intermetallic Mg3Au12Ga [P4/mmm, No. 123] by r²SCAN → colour CIELAB (L*) 83, colour CIELAB (a*) 5, colour CIELAB (b*) 7, colour CIELAB (C*) 8